Pt3Zn3As2 (Pmm2) by PET-OMat-S (machine-learned potential) => cell volume (8 atoms) 128.5 Å³
monoclinic MgGeO₃ (#11) by MACE-MPA-0+D3(BJ) (machine-learned potential) => cell volume (10 atoms) 122.6 Å³
ScSbSTe2 (Cm) by PBEsol => cell volume 575.0 Å³, number of atoms in the cell 20
orthorhombic Hf₂AlSi₂ (#71) by r²SCAN+SOC => cell volume (10 atoms) 165.6 Å³
hexagonal BaCaSe₂ (#194) by r2SCAN => cell volume 247.1 Å³, number of formula units Z 2, volume per atom 30.89 Å³
tetragonal Be₄P₂S (#119) by r²SCAN+rVV10 => cell volume (14 atoms) 187.9 Å³, volume per atom 13.42 Å³
hexagonal Ti₄ZnAlN₂ (#187) by r2SCAN => cell volume 104.1 Å³, number of atoms in the cell 8
cubic Mg₂Sn by revPBE+D3 => cell volume (Z = 4) 297.0 Å³
monoclinic HfZr₃CN₂ (#5) by r2SCAN => cell volume 196.4 Å³, number of atoms in the cell 14
InBN2 (P3m1) by r²SCAN+rVV10 => cell volume (Z = 3) 157.6 Å³, volume per atom 13.13 Å³
B20 FeGe (P213) by r2SCAN => cell volume 105.4 Å³, number of formula units Z 4
dhcp FeH (P63/mmc) by r2SCAN => cell volume 54.60 Å³, number of formula units Z 4
tetragonal LuZr₂NbO₈ (#82) by r2SCAN => cell volume (Z = 2) 276.6 Å³
Pt by LDA => cell volume 59.06 Å³, number of atoms in the cell 4
LiNbO3-type ZnGeO3 (R3c) by PBEsol => cell volume (hexagonal axes, 30 atoms) 287.8 Å³
ZrRuRh2B (P4/mmm) by revTPSS => cell volume (Z = 1) 68.80 Å³, volume per atom 13.76 Å³
orthorhombic ScZn₃ (#63) by r2SCAN => cell volume 259.2 Å³, number of formula units Z 4
monoclinic Rb₂Nd₂US₆ (#12) by r²SCAN+rVV10 => cell volume (22 atoms) 683.3 Å³, volume per atom 31.06 Å³
Y3GaS2 (Cmcm) by r²SCAN+rVV10 => cell volume 523.0 Å³, number of formula units Z 4
monoclinic In₂Zr₂Se₃S₃ (#6) by HSE06 => cell volume 245.9 Å³, number of formula units Z 1
Hf6CuZn5 (Immm) by SevenNet-0 (machine-learned potential) => cell volume (Z = 2) 427.0 Å³
cubic ScPdSn (#216) by PBEsol => cell volume (12 atoms) 252.9 Å³
monoclinic TiO by r²SCAN+U => cell volume (Z = 10) 222.4 Å³, volume per atom 11.12 Å³
tetragonal FePdPtZn (#119) by r2SCAN => cell volume (Z = 2) 112.0 Å³
monoclinic LaY₃Pd₄O₁₀ (#6) by PBEsol => cell volume (Z = 1) 226.3 Å³
orthorhombic CaLa₂AuAl₃Ge₂ (#38) by r²SCAN+SOC => cell volume (18 atoms) 406.3 Å³
rhombohedral Li₂ZrWO₆ (#146) by PBEsol => cell volume (hexagonal axes, Z = 3) 320.5 Å³, volume per atom 10.68 Å³
triclinic MgNb₆O₁₆ (#1) by PBEsol => cell volume 272.3 Å³, number of atoms in the cell 23, volume per atom 11.84 Å³
tetragonal CsK₂FeH₆ (#139) by r2SCAN => cell volume 304.8 Å³, number of formula units Z 2
hexagonal Ta₂NbN₃ (#189) by PBEsol => cell volume 135.0 Å³, number of formula units Z 2, volume per atom 11.25 Å³
Pt2Ni2GeSi3 (Pm) by PBEsol => cell volume 109.7 Å³, number of formula units Z 1
tetragonal ZnIrSbO₆ (#102) by r2SCAN => cell volume 198.7 Å³, number of formula units Z 2, volume per atom 11.04 Å³